Calculations on RbKZnSn (space group P21/m) with r2SCAN yield a m*_DOS (electrons) of 1.1 m_0, an effective density of states for electrons at T = 300 K of 3.1e+19 cm⁻³, an energy difference between the first and second conduction bands of 0.57 eV, an effective mass of holes of 1.3 m_0, a density of states effective mass of holes of 2.2 m_0 and an effective density of states at the valence band edge at 300 K of 8.3e+19 cm⁻³.
Calculations on C₂₀H₄₀Ag₂N₂O₆S₈ (space group P1̄) with r2SCAN+rVV10 yield a m*_DOS (electrons) of 11 m_0, an effective density of states for electrons at T = 300 K of 8.7e+20 cm⁻³, an energy difference between the first and second conduction bands of 0.00 eV, an effective mass of holes of 5.8 m_0, a density of states effective mass of holes of 4.4 m_0 and an effective density of states at the valence band edge at 300 K of 2.3e+20 cm⁻³.
Calculations on BaLa₂Te₄ (space group Pnma) with r2SCAN+rVV10 yield a m*_DOS (electrons) of 0.56 m_0, an effective density of states for electrons at T = 300 K of 1e+19 cm⁻³, an energy difference between the first and second conduction bands of 0.21 eV, an effective mass of holes of 0.69 m_0, a density of states effective mass of holes of 0.73 m_0 and an effective density of states at the valence band edge at 300 K of 1.6e+19 cm⁻³.
With r2SCAN+rVV10, we obtain for C₆H₄Cu₂N₄S₂ (space group P2₁/c) a m*_DOS (electrons) of 8.8 m_0, an effective density of states for electrons at T = 300 K of 6.6e+20 cm⁻³, an energy difference between the first and second conduction bands of 0.00 eV, an effective mass of holes of 1.9 m_0, a density of states effective mass of holes of 3.5 m_0 and an effective density of states at the valence band edge at 300 K of 1.7e+20 cm⁻³.